DFT results

With r2SCAN, we obtain for Au4Sn3GeAs4 (P1) a formation energy of -0.10 eV per atom. Calculations on NiCuS2 (P-4m2, #115) with HSE06 yield a theoretical band gap of 0.00 eV. With r2SCAN+rVV10 shifted to the HSE06 gap, we obtain for K2SrThTe4 (P2/m) a refractive index at long wavelengths of 2.40, an electronic permittivity of 5.76, a refractive index at 589 nm of 2.67, a birefringence at long wavelengths of 0.144, a birefringence at 589 nm of 0.242 and an onset of direct absorption at 1 per μm of 2.69 eV. Calculations on TbBi2O4Br (P4/mmm, #123) (at 300 K) with r2SCAN yield a lattice thermal conductivity (a) of 9.9 W/(m K), a lattice thermal conductivity (b) of 9.9 W/(m K) and a lattice thermal conductivity (c) of 1.5 W/(m K). Calculations on a SnI2Cl2(001) slab (C2/c, #15) with r2SCAN+rVV10 yield a surface ionization energy of 7.09 eV. Calculations on CaCo on top of a-SiO2 with r2SCAN with HSE06 band edges (remark: a learned potential made the glass; doubtful) yield a hole barrier of 6.315 eV. With r2SCAN + SOC, we obtain for beta-Ca(BH4)2 (P42/m, #84) a valence spin splitting of 0.00 meV, a valence spin splitting coefficient α of 0.00 eV Å, a conduction spin splitting of 0.00 meV and a conduction spin splitting coefficient α of 0.00 eV Å. With Boltzmann equation in PET-MAD, on a structure that the potential relaxed and DFT didn't, we obtain for ScGa(BO3)2 (R-3, #148) (temperature: 300) a mean lattice thermal conductivity at 300 K by the Boltzmann equation in a learned potential of 13.25 W/(m K), a lattice thermal conductivity in its best direction at 300 K by the Boltzmann equation in a learned potential of 13.63 W/(m K), a lattice thermal conductivity in its worst direction at 300 K by the Boltzmann equation in a learned potential of 12.50 W/(m K), a ratio of the best direction's lattice thermal conductivity to the worst's at 300 K by the Boltzmann equation in a learned potential of 1.09, a mean lattice thermal conductivity with one isotope of each element at 300 K by the Boltzmann equation in a learned potential of 13.43 W/(m K) and a mean width of the phonons, as a share of their frequency, at 300 K by the Boltzmann equation in a learned potential of 1.20 %. Calculations on K2PtBr4 (P4/mmm) with r2SCAN+rVV10 yield a field gradient Vzz (K) of 0.35 ×10²¹ V/m², a field gradient's asymmetry (K) of 0.80, a quadrupole coupling size (K) of 0.512 MHz, a highest NQR line (K) of 0.282 MHz, a field gradient Vzz (Br) of 39.6 ×10²¹ V/m² and a field gradient's asymmetry (Br) of 0.09. With r2SCAN+rVV10, we obtain for Tl4Dy3ErS8 (R-3m, #166) a formation energy of -1.74 eV per atom. Calculations on MAX-phase V2GaC (0001) on top of monoclinic As2Te3 (100) with r2SCAN+rVV10 (remark: this method failed a lab check: work of separation) yield a work of separation of 2.99 J/m². Calculations on ZrCoGe (Pnma, #62) with r2SCAN yield a net magnetic moment of 0.00 μB per atom. Calculations on LaTiTaIr2 (I-4m2, #119) with r2SCAN yield an electrons per atom (filled shells, La 5d) of 2.2, a band centre from the Fermi level (filled shells, La 5d) of -2.39 eV, an electrons per atom (filled shells, La 4f) of 0.2, a band centre from the Fermi level (filled shells, La 4f) of -2.10 eV, an electrons per atom (filled shells, Ti 3d) of 2.8 and a band centre from the Fermi level (filled shells, Ti 3d) of -2.29 eV. Calculations on BaCaMgAsP (Cmc21, #36) with HSE06 + SOC yield a undoped Seebeck coefficient with scattering by density of states (600 K) of -538 μV/K and a undoped Seebeck coefficient with scattering by density of states (900 K) of -430 μV/K. Calculations on the 119Sn Mössbauer effect in AlSnO3 (P-31m, #162) with r2SCAN yield an isomer shift against CaSnO3 or SnO2 (Sn) of 1.01 mm/s, a quadrupole splitting (Sn) of 0.73 mm/s, a field gradient Vzz (Sn) of -8.82 ×10²¹ V/m² and a field gradient's asymmetry (Sn) of 0.00. With r2SCAN, we obtain for Mn2Sn (P63/mmc, #194) an interband ε2 (0.5 eV) of 43, an interband ε2 (0.75 eV) of 40, an interband ε2 (1 eV) of 38, an interband ε2 (1.25 eV) of 33, an interband ε2 (1.5 eV) of 33 and an interband ε2 (2 eV) of 18. With r2SCAN, we obtain for ordered Mg0.25Cd0.75S0.5Se0.5 (R3m, #160) (-2% biaxial strain in the (0001) plane) an energy relative to the unstrained cell of 7.361 meV/atom and a mean in-plane stress, positive in tension of -2.882 GPa. Calculations on C16H15ClN2O (P-1, #2) with r2SCAN yield a r2SCAN gap without the coupling of 1.87 eV. Calculations on Hf3PtSe8 (P1, #1) (-3% biaxial strain in the (001) plane) with rev-vdW-DF2 yield an energy relative to the unstrained cell of 12.47 meV/atom and a mean in-plane stress, positive in tension of -2.892 GPa. Calculations on YPtIn6 (P4/mmm, #123) with r2SCAN yield a field gradient Vzz (Y) of 4.56 ×10²¹ V/m² and a field gradient's asymmetry (Y) of 0.00. With r2SCAN+rVV10, we obtain for MoSe4 (P21, #4) a theoretical band gap of 1.09 eV. With r2SCAN, we obtain for Ni3InGa2 (P6/mmm, #191) a mean Bader basin volume (Ni) of 13.0 Å³, a mean Bader basin volume (In) of 19.6 Å³ and a mean Bader basin volume (Ga) of 15.0 Å³. With r2SCAN, we obtain for CaB4S7 (Pmn21, #31) a mean on site force constant (Ca) of 32 N/m, a mean on site force constant (B) of 248 N/m and a mean on site force constant (S) of 223 N/m. Calculations on BaGa2Si4 (Cmc21, #36) with r2SCAN yield a density of 4.32 g/cm³, an energy above competing phases of -2 meV/atom, a cohesive energy of 4.05 eV/atom and a states at Fermi level of 0.06 per eV per atom. Calculations on Hf2VFe3 (R-3m, #166) with r2SCAN yield an interband ε2 (3 eV) of 17 and an interband ε2 (5 eV) of 8.5. With HSE06+D3, we obtain for Ga2SiTe (I-42d, #122) a volume of 24.9 Å³ per atom. With r2SCAN+rVV10, we obtain for orthorhombic MoP2 (010) on top of perovskite Ti3AlN (110) a work of separation of 4.21 J/m², a shortest distance across of 2.37 Å and a contact potential of 1.54 eV. Calculations on B2 W0.5Mo0.5 (-1% biaxial strain in the (001) plane) with TPSS yield a volume of 15.5 Å³ per atom. With r2SCAN+rVV10, we obtain for KLiTiSe3 (C2/c, #15) a nearest neighbours (Ti–Se) of 2.33 Å, a nearest neighbours (Li–Se) of 2.53 Å and a nearest neighbours (K–Se) of 3.38 Å. Calculations on ZnBeTe2 (Pmc21, #26) (at 300 K) with r2SCAN+rVV10 yield a lattice thermal conductivity (a) of 19 W/(m K), a lattice thermal conductivity (b) of 16 W/(m K) and a lattice thermal conductivity (c) of 15 W/(m K). Calculations on Gd2MnCrO6 (P21/c, #14) with r2SCAN+U yield an electrons per atom (filled shells, Mn 3d) of 4.9, a band centre from the valence band top (filled shells, Mn 3d) of -4.17 eV, an electrons per atom (filled shells, O 2p) of 5.0 and a band centre from the valence band top (filled shells, O 2p) of -3.64 eV. Calculations on ordered In0.5Ga0.5S0.5Se0.5 (R3m, #160) (-3% biaxial strain in the (0001) plane) with r2SCAN+D3(BJ) yield a volume of 24.2 Å³ per atom.